compound & space group & method & result & observed \\
\hline
ZrTe2S & P21/m & r2SCAN+rVV10 & shear modulus 15.6 GPa; modulus of elasticity 39.0 GPa; Poisson's ratio ν 0.25; volumetric mass density 5.72 g/cm3; bulk modulus B 24.6 GPa; universal anisotropic index 1.4 & - \\
MgMnGe2O6 & R3 & r2SCAN+U & shear modulus 88 GPa; modulus of elasticity 229 GPa & - \\
Ba2AuAl7 & P4mm & r²SCAN & shear modulus 36.2 GPa; modulus of elasticity 90.5 GPa; Poisson's ratio ν 0.25; volumetric mass density 4.72 g/cm3; bulk modulus B 60.2 GPa; universal anisotropic index 0.30 & - \\
SnGe7Te8 & R3m & r2SCAN+rVV10 & shear modulus 26.7 GPa; modulus of elasticity 64.2 GPa; Poisson's ratio ν 0.20; volumetric mass density 6.13 g/cm3; bulk modulus B 32.6 GPa; universal anisotropic index 2.7 & - \\
LuPt2B & P6222 & r2SCAN+rVV10 & shear modulus 58 GPa; modulus of elasticity 159 GPa & - \\
CrPt6Al & P4/mmm & r²SCAN & shear modulus 89.7 GPa; modulus of elasticity 239 GPa; Poisson's ratio ν 0.33; volumetric mass density 17.5 g/cm3; bulk modulus B 241 GPa; universal anisotropic index 0.25 & - \\
Ag3Al4 & C2/m & r²SCAN & shear modulus 34.5 GPa; modulus of elasticity 92.9 GPa; Poisson's ratio ν 0.34; volumetric mass density 6.24 g/cm3; bulk modulus B 98.8 GPa; universal anisotropic index 1.3 & - \\
UO2(O2)·4H2O & C2/c & r2SCAN+rVV10 & shear modulus 12.9 GPa; modulus of elasticity 33.6 GPa; Poisson's ratio ν 0.30; volumetric mass density 3.90 g/cm3; bulk modulus B 23.6 GPa; universal anisotropic index 2.6 & density 3.64 g/cm³ (studtite, calculated from lattice constants, X-ray cell) \\
Cr3NiAs4 & P2/m & r²SCAN & shear modulus 63.0 GPa; modulus of elasticity 158 GPa; Poisson's ratio ν 0.25; volumetric mass density 6.60 g/cm3; bulk modulus B 106 GPa; universal anisotropic index 0.44 & - \\
VNi4Ir & C2/m & r²SCAN & shear modulus 106 GPa; modulus of elasticity 277 GPa; Poisson's ratio ν 0.31; volumetric mass density 11.6 g/cm3; bulk modulus B 246 GPa; universal anisotropic index 1.2 & - \\
Hf4Rh7Ge6 & Im-3m & r²SCAN & shear modulus 95.6 GPa; modulus of elasticity 247 GPa; Poisson's ratio ν 0.29; volumetric mass density 11.6 g/cm3; bulk modulus B 196 GPa; universal anisotropic index 0.07 & - \\
defect zinc-blende Si3P4 & - & r²SCAN & shear modulus 61.6 GPa; modulus of elasticity 146 GPa; Poisson's ratio ν 0.19; volumetric mass density 2.63 g/cm3; bulk modulus B 78.4 GPa; universal anisotropic index 0.38 & - \\
Ba4Mn3TiO12 & R-3m & r2SCAN+U & shear modulus 75.3 GPa; modulus of elasticity 191 GPa; Poisson's ratio ν 0.27; volumetric mass density 6.15 g/cm3; bulk modulus B 135 GPa; universal anisotropic index 0.44 & - \\
Fe15Co12Cu2Ga3 & R-3m & r²SCAN & shear modulus 74 GPa; modulus of elasticity 196 GPa & - \\
NdMgNi4H4 & Pmn21 & r²SCAN & shear modulus 52.0 GPa; modulus of elasticity 136 GPa; Poisson's ratio ν 0.31; volumetric mass density 6.74 g/cm3; bulk modulus B 119 GPa; universal anisotropic index 0.23 & - \\
SrZnSbI & P-3m1 & r²SCAN & shear modulus 9 GPa; modulus of elasticity 24 GPa & - \\